Calculated properties

C₆H₁₃Cl₂NO₂PtS (space group P-1) by r²SCAN+rVV10 → formation enthalpy -0.3 eV/atom
potassium barium phosphate (space group Pnma), electrons by r²SCAN with spin–orbit coupling → S (600 K, doping 1e+18 cm⁻³) -492 μV K⁻¹, S (600 K, doping 1e+19 cm⁻³) -297 μV K⁻¹, S (600 K, doping 1e+20 cm⁻³) -123 μV K⁻¹
amorphous 40.7In₂O₃–51.9ZnO–7.4Al₂O₃ (mol%) by r²SCAN+rVV10 (remark: a learned potential made the glass) → mean Born effective charge of aluminum 2.73 e, mean Born effective charge of indium 3.19 e, mean Born effective charge of oxygen -2.09 e, mean Born effective charge of zinc 2.12 e
Mn₂WSe₄ (space group P1) by r2SCAN → first-neighbor distance r(Mn–Se) 2.42 Å, first-neighbor distance r(W–Se) 2.51 Å
Li₄TaNb₃O₁₂ (space group R3), lithium antisite on the tantalum site (Li_Ta), growth conditions most conducive to defect formation by r²SCAN with HSE06 band edges → defect formation energy ΔHD,q (q = +2, EF = EV) 3.38 eV, defect formation energy ΔHD,q (q = +1, EF = EV) 3.22 eV, defect formation energy ΔHD,q (q = 0, EF = EV) 5.02 eV, defect formation energy ΔHD,q (q = -1, EF = EV) 7.17 eV, defect formation energy ΔHD,q (q = -2, EF = EV) 9.75 eV, defect formation energy ΔHD,q (q = -3, EF = EV) 11.70 eV
LaCuAu2 (space group C2/c) by r2SCAN → unscreened Drude plasma frequency ħω_p 3.57 eV, smallest principal value of unscreened ħω_p 3.06 eV, lowest plasmon frequency 10.81 eV, Q_LSP (−ε′/ε″) at 633 nm 0.03, solar absorptance of an opaque sample 45 %, daylight transmittance of a 10 nm film 31 %
Cd₄Hg₄S₅Te₃ (space group Pm), zinc at the cadmium position (Zn_Cd) (site 1 of 4), substitution level 1/8 by r2SCAN → theoretical ε(lowest unoccupied) − ε(highest occupied) 0.000 eV
Mg₅CuIn₄ (space group P4/mmm) by r2SCAN → first-neighbor distance r(Mg–Cu) 2.72 Å, first-neighbor distance r(Mg–In) 3.13 Å
CsF(100)/GaBO₃(10-11) heterojunction by r²SCAN+rVV10 with HSE06 band edges → ΔEv (CsF relative to GaBO₃) 0.211 eV, ΔEc (CsF relative to GaBO₃) 1.25 eV
strontium gadolinium tantalate (space group C2/m) by r2SCAN → mean Bader charge on strontium atoms 1.62 e, mean Bader charge on gadolinium atoms 2.12 e, mean Bader charge on tantalum atoms 3.01 e, mean Bader charge on oxygen atoms -1.40 e
ScBC (space group P6₃/mmc) by r2SCAN → maximum ρλ over the transport axes 19.5 ×10⁻¹⁶ Ω m²
MgZrZn₆ (space group Amm2) by r2SCAN → ε2^inter(0.5 eV) 70, ε2^inter(0.75 eV) 40, ε2^inter(1 eV) 34, ε2^inter(1.25 eV) 31, ε2^inter(1.5 eV) 30, ε2^inter(2 eV) 26
Zr3PdPt2Ga2Al (space group Amm2) by r2SCAN (remark: metallic, and in good metals electrons carry most of the heat) → Pugh's ductility index (B/G) 2.25, longitudinal acoustic velocity 5.12 km s⁻¹, transverse elastic wave velocity vt 2.70 km s⁻¹, average elastic wave velocity vm 3.02 km s⁻¹, TD 346 K, κL,min 0.87 W/m-K
Mn2CoGaN (space group C2/m) by r2SCAN → single-crystal elastic constant C44 75.8 GPa, single-crystal elastic constant C55 62.5 GPa, single-crystal elastic constant C66 88.5 GPa, single-crystal elastic constant C15 3.4 GPa, single-crystal elastic constant C25 -4.1 GPa, single-crystal elastic constant C35 16.1 GPa
CrSbO₅ (space group C2/c) by r²SCAN+U → ΔE_hull 120 meV/atom, mass density 4.35 g/cm^3, formation energy per atom including spin-orbit coupling -1.585 eV/atom
Rb4Au2BiSb (space group Amm2) by HSE06 → theoretical minimum direct energy gap 1.68 eV, theoretical fundamental gap including spin–orbit effects 1.54 eV, theoretical spin-orbit-corrected direct band-gap energy 1.56 eV
Ba2Mg2B2TeO10 (space group Cmce) by r2SCAN → ε(0) 11
strontium zinc oxide (space group R-3m) by HSE06 → unit-cell parameter a 3.827 Å, lattice constant c 18.01 Å, mass density 4.033 g/cm^3, mean nearest-neighbor separation 1.950 Å
BaPt (space group P6₃/mmc), electrons by r²SCAN with spin–orbit coupling (remark: The undoped crystal's own electrons and holes change the coefficient by 10 μV/K or more up to 10²¹ per cm³ at 300 K, up to 10²¹ at 600 K and up to 10²¹ at 900 K, and the second set's often at heavier doping and lower temperature too. Those values hang on the overlap, and on giving electrons and holes the same relaxation time. HSE06 gives these bands no gap) → S (900 K, doping 1e+18 cm⁻³) -15 μV K⁻¹, S (900 K, doping 1e+19 cm⁻³) -15 μV K⁻¹, S (900 K, doping 1e+20 cm⁻³) -19 μV K⁻¹, S (900 K, doping 1e+21 cm⁻³) -45 μV K⁻¹
YRhSn (space group Pnma) by r2SCAN → volume-normalised absorption cross-section of a small spherical particle in water over 400–700 nm 17 μm²/μm³, volume-normalised absorption cross-section of a small spherical particle in water over 700–1350 nm 8.5 μm²/μm³
SrAu₄In₅ (space group C2/m) by r2SCAN → bandwidth of hyperbolic dispersion 0.00 eV, average interband ε₂ between 800 and 2500 nm 47
Sc₄CoRh (space group C2/c) by r2SCAN → logarithmic derivative of the magnetic moment with respect to volume 2.21, bulk modulus (K) 76.4 GPa
C₃₂H₃₂Br₂N₄Pd (space group P-1) by r²SCAN+rVV10 → formation enthalpy -0.1 eV/atom
dwornikite (NiSO₄·H₂O) by revPBE → formation enthalpy -1.0 eV/atom